First-principles data

Calculations on indium selenide (In2Se5) (C2/c, No. 15) with r2SCAN+rVV10 yield a 5s orbital population per In atom (occupied states) of 1.0, a DOS-weighted average of E − E_VBM over occupied In 5s states of -5.86 eV, a 5p orbital population per In atom (occupied states) of 1.5, a 4p orbital population per Se atom (occupied states) of 4.3 and a DOS-weighted average of E − E_VBM over occupied Se 4p states of -2.61 eV. With r2SCAN+rVV10, we obtain for rubidium thallium mercury bromide (Rb2Tl2HgBr6) (C2/m, No. 12) a 4p orbital population per Rb atom (occupied states) of 6.0, a DOS-weighted average of E − E_VBM over occupied Rb 4p states of -9.79 eV, a 6s orbital population per Tl atom (occupied states) of 1.9, a DOS-weighted average of E − E_VBM over occupied Tl 6s states of -3.64 eV, a 6p orbital population per Tl atom (occupied states) of 0.8 and a 5d orbital population per Hg atom (occupied states) of 10. Calculations on the Cu-Au-Zn compound Cu9Au2Zn (P4/mmm, No. 123) with r²SCAN yield a 3d orbital population per Cu atom (occupied states) of 9.8, an occupied Cu 3d band center relative to the Fermi level of -2.90 eV, a 5d orbital population per Au atom (occupied states) of 9.7, an occupied Au 5d band center relative to the Fermi level of -5.25 eV, a 3d orbital population per Zn atom (occupied states) of 10 and an occupied Zn 3d band center relative to the Fermi level of -7.70 eV. Calculations on Ca3Bi2O (Cmcm) with r2SCAN+rVV10 yield a 6s orbital population per Bi atom (occupied states) of 1.9, an occupied Bi 6s band center relative to the Fermi level of -10.55 eV, a 6p orbital population per Bi atom (occupied states) of 4.3, an occupied Bi 6p band center relative to the Fermi level of -2.00 eV, a 2p orbital population per O atom (occupied states) of 5.4 and an occupied O 2p band center relative to the Fermi level of -3.81 eV. Calculations on MnCu8 (I4/mmm) with r²SCAN yield a 3d orbital population per Mn atom (occupied states) of 5.6, an occupied Mn 3d band center relative to the Fermi level of -3.36 eV, a 3d orbital population per Cu atom (occupied states) of 9.8 and an occupied Cu 3d band center relative to the Fermi level of -3.11 eV. Calculations on PdAu2Sn6 (C2/m) with r²SCAN yield a 5p orbital population per Sn atom (occupied states) of 2.5 and an occupied Sn 5p band center relative to the Fermi level of -3.38 eV. Calculations on ZnIn6Ga3 (P21/c) with r²SCAN yield a 4s orbital population per Ga atom (occupied states) of 1.2, an occupied Ga 4s band center relative to the Fermi level of -5.85 eV, a 4p orbital population per Ga atom (occupied states) of 2.1 and an occupied Ga 4p band center relative to the Fermi level of -3.46 eV. Calculations on C12H12O4 (P21) with r2SCAN+rVV10 yield a 2p orbital population per C atom (occupied states) of 2.7, a DOS-weighted average of E − E_VBM over occupied C 2p states of -5.25 eV, a 1s orbital population per H atom (occupied states) of 0.6, a DOS-weighted average of E − E_VBM over occupied H 1s states of -6.07 eV, a 2p orbital population per O atom (occupied states) of 4.7 and a DOS-weighted average of E − E_VBM over occupied O 2p states of -4.39 eV.